1. As2 Ca1 Sr1 Zn1 (space group Cmc2_1): r²SCAN+rVV10 effective hole mass along the crystallographic c axis 0.37 m₀, effective mass of holes in the a direction 0.46 m₀, effective mass of holes in the b direction 0.96 m₀
2. O12 Po1 Y6 (space group R-3): r2SCAN m* of holes parallel to the (001) plane 3.6 m₀, effective hole mass along the crystallographic c axis 17 m₀
3. ordered Sr0.75Ca0.25O (space group Cmmm): r2SCAN effective mass of holes in the a direction 1.1 m₀, effective hole mass along the crystallographic c axis 1.2 m₀, effective mass of holes in the b direction 2.2 m₀
4. RaNiCm2O5 (space group Immm): r²SCAN+U effective hole mass along the crystallographic c axis 2.2 m₀, effective mass of holes in the b direction 3.8 m₀, effective mass of holes in the a direction 4.6 m₀